{"formula": "Ti2Ta3W", "sg": "P-1", "xc": "r²SCAN", "shear modulus [GPa]": 68, "Young's modulus (Y) [GPa]": 182}
{"formula": "CsRu₂O₈", "sg": "R3̄m", "xc": "r²SCAN", "⟨V_Bader⟩(Cs) [Å3]": 33.0, "⟨V_Bader⟩(Ru) [Å3]": 11.5, "⟨V_Bader⟩(O) [Å3]": 17.9}
{"formula": "BaPd₃Al₅", "sg": "Cmcm", "xc": "r²SCAN", "reflectivity at 450 nm [%]": 43, "reflectivity at 550 nm [%]": 53, "reflectivity at 633 nm [%]": 67, "reflectivity at 650 nm [%]": 68}
{"formula": "CaI₂", "sg": "P3̄m1", "xc": "vdW-DF2", "volume per atom [Å3/atom]": 43.6}
{"formula": "RbAg₂AuSe₂", "sg": "C2/m", "xc": "r2SCAN-L", "remark": "doubtful: it includes the strain energy of another functional's geometry", "formation energy per atom [eV atom⁻¹]": -0.49}
{"formula": "Ca₈Co", "sg": "Fm3̄m", "case": "+1.5% uniaxial deformation along [110], cell otherwise fixed", "xc": "r²SCAN", "average nearest-neighbor distance [Å]": 2.984, "shortest Ca–neighbor distance in the first coordination shell [Å]": 2.707, "longest Ca bond length in the first coordination shell [Å]": 3.999}
{"formula": "Ni2Mn3O8", "sg": "C2/m", "case": "at 300 K", "xc": "r2SCAN+U", "cubic anharmonic force as a percentage of the harmonic force at classical thermal displacements": 14, "percentage of the inverse lifetime of heat-carrying phonons due to four-phonon collisions": 3, "Wigner coherence term as a percentage of total κ_L": 1}
{"formula": "Cu₆OF₁₁", "sg": "P1", "xc": "r²SCAN", "N_v at 300 K [per cm³]": 3.3e+20, "valence-band separation E_v1 − E_v2 within the VBM spin channel [eV]": 0.07, "depth of the opposite-spin valence-band top below the VBM [eV]": 0.09}
{"formula": "CaAg2GeSi", "sg": "I4mm", "xc": "GGA-PBEsol", "resistivity ρ at 300 K [μΩ cm]": 9.5}
{"formula": "TiAs₂O₇", "sg": "C2/c", "case": "native Ti interstitial", "xc": "HSE", "ε(4+/3+) − E_v [eV]": 2.10, "E_c − ε(4+/3+) [eV]": 2.48, "ε(3+/2+) − E_v [eV]": 3.90, "E_c − ε(3+/2+) [eV]": 0.68}
{"formula": "SrPdAu", "sg": "C2/m", "xc": "r²SCAN", "σ_abs/V for a small spherical nanoparticle in water at λ = 400–700 nm [μm²/μm³]": 20, "σ_abs/V for a small spherical nanoparticle in water at λ = 700–1350 nm [μm²/μm³]": 8.4}
{"formula": "In₄LaY", "sg": "F4̄3m", "xc": "GGA-PBEsol", "wavenumber of the lowest-lying optical phonon at the Brillouin zone centre (negative if imaginary) [cm-1]": 35.45}
{"formula": "CaB₄S₇", "sg": "Pmn2₁", "case": "native Ca interstitial, optimal growth conditions for forming the defect", "xc": "r2SCAN with HSE06 band edges", "defect formation energy ΔH_D,q (q = +2, E_F = E_V) [eV]": 1.13, "defect formation energy ΔH_D,q (q = +1, E_F = E_V) [eV]": 3.94}
{"formula": "SiC(110) [F4̄3m] deposited on NaBr(100) [Fm3̄m]", "xc": "r2SCAN+rVV10 with HSE06 band edges", "valence band offset E_v(SiC) − E_v(NaBr) [eV]": 1.41, "conduction band offset E_c(SiC) − E_c(NaBr) [eV]": -1.70}
{"formula": "Ca₄TiN₄", "sg": "P1̄", "case": "under uniaxial strain of -2% in the [001] direction", "xc": "r²SCAN", "longest Ti bond length in the first coordination shell [Å]": 1.968, "strain averaged over the two transverse directions [%]": 0.696}
{"formula": "Ca₂Cu₅N₃", "sg": "Pmm2", "xc": "r²SCAN", "volume per atom [Å3/atom]": 14.8}
{"formula": "Ta₃CrRu₄", "sg": "Im3̄m", "case": "at the lattice parameters of V₃CrRu₄", "xc": "GGA-PBEsol", "magnetization M [μ_B/atom]": 0.44}
{"formula": "NpGa3", "sg": "Pm-3m", "xc": "r²SCAN", "position of the lowest plasmon resonance [eV]": 14.48, "plasmonic FOM (−Re ε/Im ε) at 633 nm": 0.14, "solar absorptance of an opaque sample [%]": 36, "T_lum (film thickness 10 nm) [%]": 13, "average interband ε₂ between 800 and 2500 nm": 42}
{"formula": "Y₃Rh₂Ge₄", "sg": "C2/m", "xc": "r²SCAN", "CIE L*": 75, "CIELAB a* (+ red, − green)": 1, "b*": 2, "CIELAB chroma C*": 2}
{"formula": "Fe₁₃Ge₂", "sg": "P1̄", "xc": "r²SCAN", "bulk modulus [GPa]": 160}
{"formula": "Pd₅AgP", "sg": "P4/mmm", "xc": "r²SCAN", "plasma energy [eV]": 4.96, "root-mean-square Fermi velocity [×10⁵ m/s]": 6.18, "bulk resistivity × electron mean free path [×10⁻¹⁶ Ω m²]": 13.1, "lowest plasma frequency ω_p [eV]": 4.82, "largest intraband plasma frequency [eV]": 5.02, "ρλ product along the best axis [×10⁻¹⁶ Ω m²]": 12.7}
{"formula": "Sr₂GeO₄", "sg": "P2₁/c", "xc": "r²SCAN", "splitting of the top two valence bands [eV]": 0.00}
{"formula": "CsKFe₂Br₈", "sg": "P1̄", "xc": "r2SCAN+U+rVV10", "antiferromagnetic transition temperature [K]": 24, "T_MFA [K]": 32, "Weiss constant θ [K]": -17, "spin-wave bandwidth [meV]": 4.1, "maximum spin-wave velocity [km/s]": 1.9, "minimum magnon velocity v_min [km/s]": 1.4}
{"formula": "TlAlO₂", "sg": "R32", "xc": "HSE", "calculated minimum direct energy gap [eV]": 3.76, "calculated E_g^SOC [eV]": 3.17, "calculated direct gap E_g,dir with spin-orbit coupling included [eV]": 3.50}
{"formula": "TaNiAl", "sg": "Imma", "case": "at the lattice parameters of TaAgAl", "xc": "r²SCAN", "wavenumber of the lowest-lying optical phonon at the Brillouin zone centre (negative if imaginary) [cm-1]": 24.82}
{"formula": "C5H5ClN2", "sg": "P21/c", "xc": "r2SCAN+rVV10", "electron effective mass [m₀]": 6.00}
{"formula": "HfZrSnC", "sg": "P63mc", "xc": "r²SCAN", "reflectivity at 450 nm [%]": 49, "reflectivity at 550 nm [%]": 47, "reflectivity at 633 nm [%]": 47, "reflectivity at 650 nm [%]": 48}
{"formula": "In₀.₃₇₅Ga₀.₆₂₅N/In₀.₁₂₅Al₀.₈₇₅N heterojunction, (0001) orientation, at the in-plane lattice constant of Mg₀.₁₂₅Zn₀.₈₇₅O", "xc": "HSE06 with spin–orbit coupling", "remark": "this method failed a lab check: barrier for holes", "valence band offset E_v(In₀.₃₇₅Ga₀.₆₂₅N) − E_v(In₀.₁₂₅Al₀.₈₇₅N) [eV]": 0.725}
{"formula": "gamma′-Ni3Al", "sg": "Pm-3m", "xc": "HSE", "lattice constant a [Å]": 3.542, "expt.": "a = 3.56 Å (L12, no ternary addition)"}
{"formula": "AsTeSe₂", "sg": "P1", "xc": "HSE06 with spin–orbit coupling", "σ/τ (undoped, best-conducting axis, 900 K) [×10¹⁸ per Ω m s]": 0.0028, "second-largest eigenvalue of the σ/τ tensor at zero doping and 900 K [×10¹⁸ per Ω m s]": 0.0017, "smallest eigenvalue of the σ/τ tensor at zero doping and 900 K [×10¹⁸ per Ω m s]": 0.00081}
{"formula": "Co2(SO4)3", "sg": "R-3c", "xc": "r2SCAN+U", "per-atom electron population of the occupied Co(3d) states": 6.7, "Co 3d-band center vs. VBM (occupied states) [eV]": -4.94, "per-atom electron population of the occupied S(3p) states": 1.2, "S 3p-band center vs. VBM (occupied states) [eV]": -6.38, "per-atom electron population of the occupied O(2p) states": 4.9, "O 2p-band center vs. VBM (occupied states) [eV]": -3.18}
{"formula": "farringtonite-type Co₃(PO₄)₂", "case": "absolute temperature 300 K", "xc": "r2SCAN+U", "frequency ω at which the normalized cumulative κ_L of 100 nm grains reaches 50% [cm-1]": 72, "frequency ω at which the normalized cumulative κ_L of 100 nm grains reaches 90% [cm-1]": 176}